## CuFe$_3$PtNi (Pm, #6)
PBEsol results
volume of the unit cell: 71.54 Å³
number of formula units Z: 1

## LaRh$_2$Si$_2$P (I4/mmm, #139)
LDA results
volume of the unit cell: 222.2 Å³
number of atoms in the cell: 12

## CuPdZnGa (F$\bar{4}$3m, #216)
mBEEF results
volume of the unit cell: 214.8 Å³
number of atoms in the cell: 16

## Na$_3$HF$_2$ (C2/m, #12)
LDA results
volume of the unit cell (24 atoms): 278.6 Å³

## Mg$_2$ZnBN$_3$ (P6$_3$/mmc, #194)
r²SCAN results
volume of the unit cell (Z = 2): 169.1 Å³

## BaAu3 (R-3m)
r²SCAN+SOC results
volume of the unit cell (hexagonal axes, 12 atoms): 313.7 Å³
volume per atom: 26.14 Å³

## Rb$_2$SiAsP (Ima2, #46)
PBEsol results
volume of the unit cell: 609.0 Å³
number of atoms in the cell: 20

## TaCrP (P-62m)
PBEsol results
volume of the unit cell (9 atoms): 116.9 Å³

## antiperovskite Ti$_3$AlN
MACE-MPA-0 (machine-learned potential) results
volume of the unit cell (Z = 1): 70.33 Å³

## YCuAl (P$\bar{6}$2m, #189)
r²SCAN results
volume of the unit cell: 171.2 Å³
number of atoms in the cell: 9

## 4H-BaSrMn$_2$O$_6$
r²SCAN+U results
volume of the unit cell (20 atoms): 244.4 Å³

## Pb$_2$TiSnO$_6$ (P4/mmm, #123)
r²SCAN results
volume of the unit cell: 128.8 Å³
number of formula units Z: 1

## LuIn$_2$Ge (P4/mmm, #123)
PBE results
volume of the unit cell (Z = 1): 90.75 Å³

## MgCd3TeSe3 (R3m)
MACE-MPA-0 (machine-learned potential) results
volume of the unit cell (hexagonal axes): 745.3 Å³
number of formula units Z: 3

## Li$_3$AgH$_4$S$_4$ (P2, #3)
PBEsol results
volume of the unit cell: 186.6 Å³
number of formula units Z: 1

## LaLuB12 (Fm-3m)
r²SCAN results
volume of the unit cell (56 atoms): 556.3 Å³

## rhodium ditelluride (Pa$\bar{3}$, #205)
r²SCAN results
volume of the unit cell: 274.7 Å³
number of atoms in the cell: 12
volume per atom: 22.89 Å³

## Cs2Cu2Cl3Br3 (Cm)
LDA results
remark: doubtful
volume of the unit cell: 489.7 Å³
number of atoms in the cell: 20

## Au$_3$InSb$_2$ (P$\bar{6}$2m, #189)
r²SCAN+rVV10 results
volume of the unit cell: 274.1 Å³
number of formula units Z: 2
volume per atom: 22.84 Å³

## WTiO$_4$ (Pnc2, #30)
PBEsol results
volume of the unit cell: 128.3 Å³
number of formula units Z: 2

## W$_2$IrCo (I4/mmm, #139)
vdW-DF-cx results
volume of the unit cell: 111.4 Å³
number of formula units Z: 2

## WMoC (P2$_1$/c, #14)
PET-MAD-S 1.6 (machine-learned potential) results
volume of the unit cell: 149.3 Å³
number of atoms in the cell: 12
volume per atom: 12.44 Å³

## NiAuCo3In (P-6m2)
r²SCAN results
volume of the unit cell (Z = 1): 83.18 Å³

## Ag2ZnSnS4 (Pmn21)
PBEsol results
volume of the unit cell: 355.9 Å³
number of atoms in the cell: 16